Calculated properties

With PBE0, we obtain for cubic Cs₃TaO₄ in No. 215 a volume of the conventional unit cell of 221.7 Å³ and a number of atoms in the cell of 8.